Simulation summary

| crystal | space group | system | method | remark | result |
|---|---|---|---|---|---|
| Tb$_3$Cu$_3$Sb$_4$ | I$\bar{4}$3d | interstitial H atom | DD-RSH-CAM | 4f levels left out | ε(+1/0) − E$_v$ 0.36 eV; E$_c$ − ε(+1/0) 0.00 eV |
| Na$_2$Hg$_2$OsO$_6$ | C2/m | - | r²SCAN | - | effective mass of holes in the c direction 0.58 m₀; hole eff. mass (b direction) 21 m₀ |
| Ce$_2$H$_4$S | R$\bar{3}$m | - | r²SCAN | - | Ce–H nearest-neighbor distance 2.29 Å; H–S nearest-neighbor distance 2.96 Å |
| gamma-GaSe | R3m | p-type conduction | PBEsol on HSE06 bands + spin-orbit coupling | - | DOS effective mass including valley degeneracy at 300 K 0.62 m₀; band-edge effective density of states at T = 300 K 1.2 ×10¹⁹ per cm³; modelled thermopower at 300 K for a carrier density of 1 × 10¹⁸ cm⁻³ 390 μV K⁻¹; calculated maximum power factor S²σ at T = 300 K 7.5 μW/(cm K²); ε$_∞$ 6.70; static relative permittivity 8.8 |
| ZnP2N4 | R-3 | - | r²SCAN | - | net magnetic moment μ 0.00 μB per atom |
| VO2 | Fm-3m | on the lattice of WO2 | rSCAN | - | net magnetic moment μ 0.33 μB per atom |
| Ca2NiOsO6 | P21/c | - | r2SCAN+U | - | density of states at the Fermi level 0.24 per eV per atom |
| FeCoP | P$\bar{6}$2m | - | r²SCAN | - | wavelength of the dip in reflectivity 740 nm; reflectivity at the dip 50 % |
| ZrCoZnIn | F$\bar{4}$3m | - | r²SCAN | - | net magnetic moment μ 0.00 μB per atom |
| CuGeO3 | R-3 | neutral Cu vacancy, Cu-rich | r²SCAN | - | formation energy before relaxation 4.48 eV; Δμ$_{tot}$ 1 μB |
| SrPdAgGa$_2$ | P4/nmm | - | r²SCAN | - | 4d-projected electron count per Pd site in the occupied bands 9.3; centre of gravity of the occupied Pd 4d states with respect to the Fermi energy -3.36 eV; 4d-projected electron count per Ag site in the occupied bands 9.7; centre of gravity of the occupied Ag 4d states with respect to the Fermi energy -5.32 eV; 4s-projected electron count per Ga site in the occupied bands 1.4; centre of gravity of the occupied Ga 4s states with respect to the Fermi energy -6.24 eV |
| WF$_3$ | C2/m | - | r2SCAN+rVV10 | - | volume per atom 11.6 Å³/atom |
| VNiRuGe | I$\bar{4}$m2 | - | r2SCAN + spin-orbit coupling | - | orbital contribution to the V magnetic moment with spins oriented along the c axis 0.003 μB; orbital contribution to the Ni magnetic moment with spins oriented along the c axis 0.020 μB; orbital contribution to the Ru magnetic moment with spins oriented along the c axis 0.005 μB; orbital moment per V atom (M ∥ a) -0.006 μB; orbital moment per Ni atom (M ∥ a) 0.013 μB; orbital moment per Ru atom (M ∥ a) 0.006 μB |
| InAl2Se3 | C2/m | - | r2SCAN+D3(BJ) | - | theoretical density 4.205 g/cm^3; average nearest-neighbor distance 2.463 Å; cell length a 17.47 Å; b-axis length 3.802 Å; unit-cell parameter c 9.963 Å; β angle of the conventional unit cell 104.4 ° |
| Mn$_3$ZrS$_5$ | Pmmm | - | r2SCAN+rVV10 | - | volume per atom 19.8 Å³/atom |
| praseodymium aluminium borate | C2/c | - | r²SCAN | 4f levels left out | energy above the ground-state hull 0.0 meV per atom; theoretical density 4.10 g/cm^3 |
| La$_{0.5}$Y$_{0.5}$InO$_3$/LaInO$_3$ interface, coherently strained to (001)-oriented LaInO$_3$ | - | - | a dielectric-dependent hybrid + spin-orbit coupling | - | valence band step from LaInO$_3$ to La$_{0.5}$Y$_{0.5}$InO$_3$ -0.081 eV; calculated band gap E$_g$ of La$_{0.5}$Y$_{0.5}$InO$_3$ 4.668 eV; calculated band gap E$_g$ of LaInO$_3$ 4.780 eV |
| K$_3$Cr$_{11}$S$_{18}$ | C2/m | - | r²SCAN | - | second-order elastic constant C$_{11}$ 119 GPa; second-order elastic constant C$_{12}$ 39.3 GPa; second-order elastic constant C$_{13}$ 36.9 GPa; second-order elastic constant C$_{22}$ 149 GPa; second-order elastic constant C$_{23}$ 24.9 GPa; second-order elastic constant C$_{33}$ 87.8 GPa |
| Ba2LaAlS5 | Cmc21 | at 300 K | r2SCAN+rVV10 | - | phononic part of the thermal conductivity 2.2 W/m·K; lattice contribution to thermal conductivity in the isotopically pure limit 2.3 W/m·K; κ$_L$ at 100 nm grain size 1.6 W/m·K; phononic thermal diffusivity 1.6 mm²/s; constant-volume heat capacity 1.40 MJ/(m³ K); C$_v$-weighted anharmonic phonon linewidth as % of frequency 1.7 |
| a-C$_{51}$H$_{49}$ (mass density 2.168 g cm⁻³) | - | - | r²SCAN | a learned potential made the glass | static k value 4.747 |
| ZrFeCoP$_2$ | I$\bar{4}$m2 | - | r²SCAN | - | enthalpy of formation -0.84 eV/atom |
| SrSnSeO$_6$ | P312 | on the lattice of CaSnSeO6 | PBEsol+D3(BJ) | - | calculated E$_g$ (direct) 2.240 eV |
| a-O$_{60}$Y$_{40}$ | - | interstitial C atom, mean over sites | HSE06 | this method failed its lab check; a learned potential made the glass | ε(+2/-2) − E$_v$ 3.57 eV; E$_c$ − ε(+2/-2) 1.58 eV |
| Nb2SiS10 | P21212 | - | r2SCAN+rVV10 | - | enthalpy of formation -0.74 eV/atom |
| EuCuTeO$_6$ | P$\bar{3}$1c | at 300 K | r²SCAN | - | phononic part of the thermal conductivity 9.3 W/m·K; lattice contribution to thermal conductivity in the isotopically pure limit 9.3 W/m·K; κ$_L$ at 100 nm grain size 6.0 W/m·K; phononic thermal diffusivity 3.7 mm²/s; constant-volume heat capacity 2.49 MJ/(m³ K); C$_v$-weighted anharmonic phonon linewidth as % of frequency 0.96 |
| ZrV$_2$Mo$_3$ | Cmmm | on the lattice of TiV2Mo3 | r²SCAN | - | intrinsic resistivity at 300 K 12.7 uOhm cm |
| Ga$_3$AlSbAs$_3$ | P3m1 | - | PBEsol | - | bulk modulus K 64 GPa |
| In5GaAs2Sb4 | C2 | +4.5% biaxial strain in the (001) plane | r²SCAN | - | calculated band gap E$_g$ 0.00 eV |
| SrBiF$_5$ | C2/c | - | r2SCAN shifted to the HSE06 gap | - | refractive index n for 589 nm light polarised at 35° to the c axis 1.70; refractive index n$_b$ at 589 nm 1.72; RI at 589 nm (vibration direction 38° from a) 1.72 |
| La$_4$BiTeSe$_2$ | P2/m | - | r2SCAN+rVV10 | - | Se-4p N(E$_F$) per eV per Se atom 0.045 |
| AlSbSe3 | Cmc21 | - | r2SCAN and r2SCAN+rVV10 | - | refractive index n$_a$ (E ∥ a) 3.154; n (E ∥ b) 2.609; refractive index n$_c$ (E ∥ c) 2.850 |
| C12H6N4O2Zn | Pc | - | r2SCAN + spin-orbit coupling | - | magnitude of the valence-band spin splitting 0.00 meV; spin splitting Δ$_{CB}$ 0.00 meV |